DFT results

Task: estimate the r²SCAN result for the sodium plutonium molybdenum oxide NaPuMo$_2$O$_8$ (I$\bar{4}$, no. 82).
Answer: unit-cell volume (24 atoms) 317.0 Å³

Q: What does HSE give for the cesium actinium molybdenum oxide CsAcMo$_2$O$_8$ (P$\bar{3}$m1, no. 164)?
A: The unit-cell volume is 280.1 Å³, the number of formula units Z is 1 and the volume per atom is 23.34 Å³.

Q: What does GGA-PBE give for hauerite (MnS$_2$)?
A: The unit-cell volume is 215.5 Å³ and the number of atoms in the cell is 12.

Task: estimate the r2SCAN+rVV10 result for ordered MgTe$_{0.5}$Se$_{0.5}$ (P$\bar{4}$m2, no. 115).
Answer: unit-cell volume 117.9 Å³ and number of atoms in the cell 4

Q: What does MS1 give for the cesium indium cadmium chloride CsInCdCl$_6$ (P312, no. 149)?
A: The unit-cell volume is 312.8 Å³ and the number of formula units Z is 1.

Q: What does SevenNet-0 (machine-learned potential) give for HfZrTiSiO$_8$ (P2, no. 3)?
A: The unit-cell volume (12 atoms) is 147.8 Å³.

Task: estimate the r²SCAN result for the barium silver gold silicide BaAgAu$_2$Si (P4/mmm, no. 123).
Answer: unit-cell volume (Z = 1) 122.0 Å³

Q: What does r²SCAN give for the barium ruthenium oxide Ba$_{10}$Ru$_2$O$_{13}$ (Cmmm, no. 65)?
A: The unit-cell volume is 944.0 Å³, the number of atoms in the cell is 50 and the volume per atom is 18.88 Å³.

Task: estimate the r²SCAN result for stannite Cu$_2$HgSiTe$_4$ (I$\bar{4}$2m, no. 121).
Answer: unit-cell volume (Z = 2) 448.2 Å³

Task: estimate the PET-OMAD-S (machine-learned potential) result for RuIr (P-6m2).
Answer: unit-cell volume 27.31 Å³ and number of formula units Z 1

Q: What does MS2 give for zinc-blende GaP (F-43m)?
A: The unit-cell volume is 165.7 Å³, the number of atoms in the cell is 8 and the volume per atom is 20.71 Å³.

Q: What does r2SCAN+rVV10 give for Nb$_2$SeO$_6$ (P1, no. 1)?
A: The unit-cell volume (Z = 6) is 738.7 Å³.

Q: What does GGA-PBEsol give for the hafnium titanium nitride Hf$_6$TiN$_8$ (Fm$\bar{3}$m, no. 225)?
A: The unit-cell volume is 700.2 Å³, the number of atoms in the cell is 60 and the volume per atom is 11.67 Å³.

Q: What does M06-SX give for Ga2AlAs2P (P3m1)?
A: The unit-cell volume (Z = 2) is 260.3 Å³.

Task: estimate the r²SCAN result for the lithium calcium antimonide Li$_4$CaSb$_2$ (R$\bar{3}$m, no. 166).
Answer: unit-cell volume (hexagonal axes, 21 atoms) 459.3 Å³ and volume per atom 21.87 Å³

Q: What does DFT-LDA give for the Ru-Co-Ni compound RuCoNi (P3m1, no. 156)?
A: The unit-cell volume (6 atoms) is 67.81 Å³.

Q: What does GGA-PBEsol give for B2 NiMn (Pm$\bar{3}$m, no. 221)?
A: The unit-cell volume (Z = 1) is 23.64 Å³ and the volume per atom is 11.82 Å³.

Q: What does LAK give for blue gold (AuIn$_2$)?
A: The unit-cell volume (Z = 4) is 306.5 Å³.

Task: estimate the r²SCAN result for Sc6ON5 (C2/m).
Answer: unit-cell volume 270.7 Å³ and number of atoms in the cell 24

Q: What does r²SCAN give for RuRh2Co (R-3m)?
A: The unit-cell volume (hexagonal axes, 12 atoms) is 157.3 Å³.

Task: estimate the GGA-PBEsol result for Li$_2$YO$_6$I (R$\bar{3}$, no. 148).
Answer: unit-cell volume (hexagonal axes, Z = 3) 346.3 Å³

Q: What does SevenNet-0 (machine-learned potential) give for WMoCo3Al3 (Pmm2)?
A: The unit-cell volume (Z = 1) is 107.9 Å³.

Q: What does r²SCAN give for Au3In2 (P-3m1)?
A: The unit-cell volume (5 atoms) is 106.0 Å³.

Task: estimate the DFT-LDA result for PdO$_2$F$_5$ (P1, no. 1).
Answer: unit-cell volume (8 atoms) 89.23 Å³